Computed values

r²SCAN run on Sr6MgAg intermetallic (I4/mmm) finished: K0 = 16 GPa
vdW-DF-C09 run on CaIrIn2 (Cmcm), (001) surface, 8.0 Å film (remark: doubtful: it includes the strain energy of another functional's geometry) finished: γ_surf = 1.3 J/m2
r2SCAN shifted to the HSE06 gap run on Pb4VO5(BO3) (P2_1/c) finished: long-wavelength limit of the optical refractive index n∞ = 2.19, optical dielectric constant = 4.79, real refractive index (589 nm) = 2.27, long-wavelength Δn = 0.044, birefringence Δn at 589 nm = 0.056, Abbe number = 20
PBEsol+DMFT at 600 K with a fixed double counting, paramagnetic run on thulium iron germanide (Tm3Fe4Ge4) (Immm) (remark: 4f levels left out; 4f moments left out) finished: DMFT gap in the paramagnetic phase = 0.0 eV, effective mass enhancement from dynamical mean-field theory = 3.20, linear specific-heat coefficient γ (DMFT, per f.u.) = 133.1 mJ/(mol K²), maximum DMFT instantaneous local moment √⟨m_z²⟩ = 2.23 Bohr magnetons, largest long-time local moment (z component, paramagnetic DMFT) = 1.50 Bohr magnetons
r2SCAN+rVV10 run on sodium(100) (Im-3m)/strontium oxide (100) (Fm-3m) interface finished: minimum interfacial distance = 2.49 Å, interface dipole potential = 1.55 eV
r2SCAN+rVV10 run on Nb5Se4(110) (I4/m)/LiPd(10-11) (P-6m2) interface finished: separation work = 1.43 J/m2, minimum interfacial distance = 2.43 Å, work function of the film minus that of the substrate = 0.15 eV
r²SCAN run on Li2BeSiS4 (I-4) finished: me* = 0.44 mₑ
HSE06 run on interface between Al0.25Ga0.75As and the GaAs(001) substrate finished: valence band offset of Al0.25Ga0.75As with respect to GaAs = -0.13 eV, conduction band offset of Al0.25Ga0.75As with respect to GaAs = 0.19 eV
r²SCAN run on calcium lanthanum niobium oxide (Ca2LaNbO6) (R3) finished: dimensionless Fröhlich hole–phonon coupling constant = 5.19, hole polaron binding energy = 411 meV, ⟨ħω_LO⟩ = 73 meV
r²SCAN run on Mg8RuGa2 (C2/m) finished: real dielectric function ε1(633 nm) = -5.4, imaginary part of the dielectric constant at a wavelength of 633 nm = 27
r2SCAN+rVV10 run on Y6BiSb2As3 (C2/m) finished: wavelength of the reflectance dip = 500 nm, R at the reflectance dip = 34 %
r2SCAN+rVV10 run on C10H11Cl4GaN2 (Cmc21) finished: theoretical bandgap energy = 3.8 eV
LDA run on cesium sodium molybdenum fluoride (Cs2NaMoF6) (Fm-3m) finished: largest single-site spin moment (m_max) = 2.380 Bohr magnetons
r2SCANh run on Mg2Ti3O8 (C2/m) finished: theoretical direct band gap = 4.12 eV, mass per unit volume = 3.75 g cm⁻³, energy relative to competing phases = 61 meV/atom
GW (G0W0 from PBEsol) run on Ge2S3H2 (R-3), under 6 GPa pressure finished: theoretical bandgap energy = 3.0 eV
r2SCAN+rVV10 run on iridium(111) (Fm-3m)/HoTl(111) (Pm-3m) interface finished: separation work = 3.80 J/m2, minimum interfacial distance = 2.70 Å, work function of the film minus that of the substrate = 2.67 eV